DFT results

r2SCAN+U predicts that trigonal SrMn(PO4)2 [P-3, #147] has a ΔE_hull of 16 meV/atom and a density ρ of 3.90 g/cm^3.

r²SCAN predicts that the (001) surface of La5B2N6 [C2/m] (ending in N over La) has a workfunction of 3.3 eV.

HSE predicts that orthorhombic KCuPaSe3 [Cmcm, #63] has a calculated direct band gap of 2.11 eV.

r²SCAN predicts that cubic Mg3CdS4 [P-43m, #215] (remark: signs depend on the cell's orientation) has a bare electronic contribution to r41 of -0.85 pm/V.

r²SCAN gives cubic Ti6Sn2N [Fm-3m, #225] a volume per atom of 16 Å3/atom.

r²SCAN predicts that orthorhombic Fe3Rh2Pd3 [Pmmm, #47] has an elastic modulus c44 of 105 GPa, an elastic modulus c55 of 117 GPa and an elastic modulus c66 of 86.2 GPa.

HSE06 + spin-orbit coupling gives hexagonal LiBeSb [P6_3mc, #186] a Seebeck coefficient S of the undoped material at 900 K of -50 μV/K.

r²SCAN gives TaPd8Al2 [Immm] a shear modulus G of 69.9 GPa, a Young modulus of 186 GPa, a ν of 0.33, a density ρ of 10.8 g/cm^3, an inverse volume compressibility of 180 GPa and a universal anisotropy of 0.30.

GGA-PBEsol gives rhombohedral Mg3ZnSeTe3 [R3m, #160] a θD^el of 200.6 K.

r²SCAN predicts that hexagonal Nb4AlC2 [P6_3/mmc, #194] has a vF (rms) of 3.88 10⁵ m/s, a plasma frequency along the a axis of 4.63 eV, a b-axis plasma energy ħω_p of 4.63 eV and a c-axis plasma energy ħω_p of 2.28 eV.

r²SCAN gives NaPO3NH3 [P63] a no of 1.564 and a nc of 1.530.

r²SCAN predicts that orthorhombic CaRhGe2 [Immm, #71] has a ρλ figure of merit along the worst transport axis of 33.4 ×10⁻¹⁶ Ω m².